DFT results

## As2BaO8Sr2 (space group R-3m, no. 166), holes
HSE06 + SOC results
remark: The holes are so heavy that they may hop rather than move in bands, which the calculation assumes
thermoelectric power at 600 K and a carrier density of 1e+18 cm⁻³: 853 μV/K
thermoelectric power at 600 K and a carrier density of 1e+19 cm⁻³: 655 μV/K
thermoelectric power at 600 K and a carrier density of 1e+20 cm⁻³: 457 μV/K
thermoelectric power at 600 K and a carrier density of 1e+21 cm⁻³: 261 μV/K

## MnSbSe4 (space group C2/m), at 600 K
r2SCAN+rVV10 results
remark: metallic, and in good metals electrons carry most of the heat; the lattice part leaves out scattering by electrons, so may be too high
lattice thermal conductivity κL of an individual 100 nm crystallite along the a axis: 0.47 W/(m K)
lattice thermal conductivity along the b axis within a single 100 nm grain: 4.1 W/(m K)
grain-interior phonon thermal conductivity parallel to c at 100 nm grain size: 3.2 W/(m K)

## AgBrF3Rb2 (space group Amm2, no. 38)
r2SCAN meta-GGA results
Vzz(Br): 40.8 ×10²¹ V/m²
ηQ(Br): 0.10
absolute value of the nuclear quadrupole coupling constant of bromine: 304 MHz
frequency of the uppermost Br NQR line: 152 MHz

## wurtzite AlN, zirconium-hafnium pair (Zr_{Al}–Hf_{Al})
HSE06 hybrid DFT results
association energy for Hf_{Al}^{+1} + Zr_{Al}^{+1} -> (Hf_{Al}-Zr_{Al})^{+2} (> 0 is attractive): -0.55 eV
association energy for Hf_{Al}^{+1} + Zr_{Al}^{0} -> (Hf_{Al}-Zr_{Al})^{+1} (> 0 is attractive): 0.51 eV
association energy for Hf_{Al}^{0} + Zr_{Al}^{0} -> (Hf_{Al}-Zr_{Al})^{0} (> 0 is attractive): 1.25 eV
association energy for Hf_{Al}^{0} + Zr_{Al}^{-1} -> (Hf_{Al}-Zr_{Al})^{-1} (> 0 is attractive): 1.57 eV